Crystal  Symmetry  Case  Theory  Remark  Result
Ag2LaYSe4  P2/m  -  r2SCAN+D3(BJ)  -  relative permittivity εr (electronic contribution, averaged over directions) 7.824; static refractive index n(0) averaged over directions 2.797
anti-K2NiF4-type Ca4Bi2O  -  -  PBEsol  doubtful  relative permittivity εr (electronic contribution, averaged over directions) 10.59; static refractive index n(0) averaged over directions 3.255
rubidium pentafluoroantimonate  Cmcm  -  PBEsol  -  relative permittivity εr (electronic contribution, averaged over directions) 2.420; static refractive index n(0) averaged over directions 1.556
TlPS2Se2  P1  -  N12  doubtful  relative permittivity εr (electronic contribution, averaged over directions) 7.844; static refractive index n(0) averaged over directions 2.801
CsSnCl2Br  Cm  -  SOGGA  doubtful  relative permittivity εr (electronic contribution, averaged over directions) 4.608; static refractive index n(0) averaged over directions 2.147
NaBeAs  P63/mmc  +1% biaxial strain in the (10-10) plane  PBEsol  doubtful  relative permittivity εr (electronic contribution, averaged over directions) 8.337; static refractive index n(0) averaged over directions 2.887
Na3NbSe4  I-43m  -  PBEsol  doubtful  relative permittivity εr (electronic contribution, averaged over directions) 6.833; static refractive index n(0) averaged over directions 2.614
CsK2LiCl4  Cmmm  -  PBEsol  -  relative permittivity εr (electronic contribution, averaged over directions) 2.614; static refractive index n(0) averaged over directions 1.617
Ga3AlP2As2  Fmm2  +5.4% shear strain between [010] and [001]  r2SCAN+D3(BJ)-ATM  -  relative permittivity εr (electronic contribution, averaged over directions) 9.684; static refractive index n(0) averaged over directions 3.112
LiRhS2  P-3m1  -  PBEsol  doubtful  relative permittivity εr (electronic contribution, averaged over directions) 14.65; static refractive index n(0) averaged over directions 3.827
CaO3  Aea2  +1.5% biaxial strain in the (001) plane  AK13  -  relative permittivity εr (electronic contribution, averaged over directions) 2.722; static refractive index n(0) averaged over directions 1.650
CsPbBr3  I4/mcm  -  PBEsol  -  relative permittivity εr (electronic contribution, averaged over directions) 4.648; static refractive index n(0) averaged over directions 2.156
Zn6S2TeSe3  P1  -  PBEsol  -  relative permittivity εr (electronic contribution, averaged over directions) 7.330; static refractive index n(0) averaged over directions 2.707
BaSrLuBiO6  F-43m  -  PBEsol  -  relative permittivity εr (electronic contribution, averaged over directions) 4.965; static refractive index n(0) averaged over directions 2.228; double refraction (ne − no) 0.000
Cs2Na3LiF6  C2  -  r2SCAN+D4  -  relative permittivity εr (electronic contribution, averaged over directions) 2.113; static refractive index n(0) averaged over directions 1.454
scheelite-type LuVO4  I41/a  +1% biaxial strain in the (110) plane, other dimensions held  r2SCAN+D3(BJ)-ATM  -  relative permittivity εr (electronic contribution, averaged over directions) 4.787; static refractive index n(0) averaged over directions 2.188
ordered CdS0.2Te0.8  I-4  -  SG4  doubtful  relative permittivity εr (electronic contribution, averaged over directions) 8.648; static refractive index n(0) averaged over directions 2.941
InGaAl3N5  R3m  -  r2SCAN+D3(BJ)  -  relative permittivity εr (electronic contribution, averaged over directions) 5.074; static refractive index n(0) averaged over directions 2.253
InBiS3  Pnma  -  PBEsol  -  relative permittivity εr (electronic contribution, averaged over directions) 10.48; static refractive index n(0) averaged over directions 3.237
KTlCdSnTe4  I222  -  PBEsol  doubtful  relative permittivity εr (electronic contribution, averaged over directions) 12.34; static refractive index n(0) averaged over directions 3.514
RbNaLiH3  Imm2  -  PBEsol  -  relative permittivity εr (electronic contribution, averaged over directions) 3.269; static refractive index n(0) averaged over directions 1.808
MgCd6SeTe6  R3m  -  PBEsol  doubtful  relative permittivity εr (electronic contribution, averaged over directions) 8.329; static refractive index n(0) averaged over directions 2.886
MgCdSi2As4  I-4  +2.4% uniaxial strain along [110]  PBEsol  doubtful  relative permittivity εr (electronic contribution, averaged over directions) 11.96; static refractive index n(0) averaged over directions 3.459
Na2In3Br5  C2/m  -  PBEsol  -  relative permittivity εr (electronic contribution, averaged over directions) 5.157; static refractive index n(0) averaged over directions 2.271
Be2CdZn3Te6  P3m1  -  r2SCAN+D4  -  relative permittivity εr (electronic contribution, averaged over directions) 7.476; static refractive index n(0) averaged over directions 2.734
Ir2SbAsSe2  P21  -  PBEsol  -  relative permittivity εr (electronic contribution, averaged over directions) 18.00; static refractive index n(0) averaged over directions 4.242
SrSnO3  Cmcm  -  r2SCAN+D3(BJ)-ATM  -  relative permittivity εr (electronic contribution, averaged over directions) 3.938; static refractive index n(0) averaged over directions 1.984
Ba2ScO3F  P4/nmm  -  r2SCAN+D3(BJ)-ATM  -  relative permittivity εr (electronic contribution, averaged over directions) 3.620; static refractive index n(0) averaged over directions 1.903; double refraction (ne − no) -0.050
ordered Ba0.75Ca0.25Te  P4/mmm  -  r2SCAN+D3(BJ)  -  relative permittivity εr (electronic contribution, averaged over directions) 5.464; static refractive index n(0) averaged over directions 2.338
SbAsN6  R3  +1.5% uniaxial strain along [11-20]  EV93  doubtful  relative permittivity εr (electronic contribution, averaged over directions) 9.218; static refractive index n(0) averaged over directions 3.036
KAg2SbSe3S  Cm  -  r2SCAN  doubtful: it relaxed to a cell whose proportions differ from the given one's by over 8%  relative permittivity εr (electronic contribution, averaged over directions) 6.827; static refractive index n(0) averaged over directions 2.613
Ba2HfPdO6  Fm-3m  -  PBEsol  doubtful  relative permittivity εr (electronic contribution, averaged over directions) 6.944; direction-averaged lattice contribution to the thermal conductivity at 300 K 7.611 W/(m·K); lattice thermal conductivity (κxx + κyy + κzz)/3 at 300 K with one isotope per element 7.666 W/(m·K); static refractive index n(0) averaged over directions 2.635